formula & symmetry & method & result \\
\hline
CeFeCoP2 & I-4m2 & PBEsol & unit cell volume (10 atoms) 142.3 Å³ \\
Ga2LaMgNi2 & P-3m1, trigonal & r2SCAN & unit cell volume 108.0 Å³; number of formula units Z 1; volume per atom 18.01 Å³ \\
ZrTi5N6 & C2/m & GFN1-xTB (tight binding) & unit cell volume 222.2 Å³; number of formula units Z 2 \\
Zr6CdAg & Pm-3 & MACE-MPA-0 (machine-learned potential) & unit cell volume 170.1 Å³; number of atoms in the cell 8 \\
B2MoW & Pmc21, orthorhombic & r2SCAN & unit cell volume 82.80 Å³; number of formula units Z 2 \\
LaNi2As2 & Pnma & r2SCAN & unit cell volume 357.2 Å³; number of atoms in the cell 20; volume per atom 17.86 Å³ \\
Cl6Cu3Mo & R-3, rhombohedral & r²SCAN+rVV10 & unit cell volume (hexagonal axes, 60 atoms) 1456 Å³ \\
Ga6LaNi3Pt & Amm2, orthorhombic & r²SCAN+rVV10 & unit cell volume 338.4 Å³; number of atoms in the cell 22; volume per atom 15.38 Å³ \\
aluminium sulfide & C2/m, monoclinic & HSE06 & unit cell volume 375.3 Å³; number of atoms in the cell 20; volume per atom 18.76 Å³ \\
Al3PtRu2 & P4/mmm, tetragonal & HSE06 & unit cell volume 80.61 Å³; number of atoms in the cell 6; volume per atom 13.44 Å³ \\
ZrCu2Sn & Fm-3m & PBEsol+SOC & unit cell volume (16 atoms) 258.0 Å³; volume per atom 16.12 Å³ \\
CuGdO8W2 & P-1, triclinic & r²SCAN+U & unit cell volume 302.9 Å³; number of formula units Z 2; volume per atom 12.62 Å³ \\
Pt2Ta & Immm, orthorhombic & TM & unit cell volume (6 atoms) 93.74 Å³ \\
C13H15NO4 & P-1, triclinic & r²SCAN+rVV10 & unit cell volume 579.5 Å³; number of formula units Z 2 \\
rubidium metaborate & R-3c, rhombohedral & revPBE+D3 & unit cell volume (hexagonal axes) 1199 Å³; number of atoms in the cell 72; volume per atom 16.65 Å³ \\
FePSe3 & R-3, rhombohedral & r²SCAN+rVV10 & unit cell volume (hexagonal axes, Z = 6) 669.0 Å³ \\